First-principles data

Formula & Symmetry & Theory & Remark & ΔE$_{f}$ [eV atom⁻¹] \\
\hline
Ac$_{2}$C$_{2}$I & C2/c & optB86b-vdW & - & -0.7 \\
Ag$_{3}$Cl$_{4}$F & Cc & r2SCAN+rVV10 & - & -0.7 \\
CrMo$_{2}$V$_{2}$ & Cmcm & r²SCAN & - & 0.0 \\
Zn$_{3}$Mo$_{4}$Sc$_{2}$C$_{3}$ & C2/c & r²SCAN & - & -0.4 \\
HfTaGe & P4/nmm & OFR2 & - & -0.6 \\
BaNa$_{2}$S$_{2}$ & P$\bar{3}$m1 & MS2 & doubtful: it includes the strain energy of another functional's geometry & -1.6 \\
BaZn & Pm-3m & LDA & doubtful: it includes the strain energy of another functional's geometry & -0.1 \\
Ag$_{2}$Lu & I4/mmm & r²SCAN & - & -0.3 \\
ZrBaN$_{2}$ & I$\bar{4}$2d & OFR2 & - & -1.5 \\
Cu$_{2}$Ni$_{9}$NbLi$_{2}$Sb$_{4}$ & I4/mmm & r²SCAN & - & -0.2 \\
MnCuO$_{2}$ & C2/c & r2SCAN+U & - & -1.5 \\
AlNi$_{3}$MnLa & P$\bar{6}$m2 & r²SCAN & - & -0.4 \\